DFT results

When W2B (space group I4/mcm) is calculated with hybrid DFT (HSE06), the cell volume (Z = 4) is 146.3 Å³.
We ran GFN1-xTB (tight binding) on Si₅CGe₄ (space group Imm2) and found that its cell volume (Z = 2) is 401.5 Å³ and its volume per atom is 20.07 Å³.
We ran PET-OMat-S (machine-learned potential) on AgSbSe₂ (space group P4/mmm) and found that its cell volume (4 atoms) is 96.35 Å³.
We ran hybrid DFT (HSE06) on Rb₂CaZn₂Se₄ (space group C2/m) and found that its cell volume (18 atoms) is 514.9 Å³ and its volume per atom is 28.61 Å³.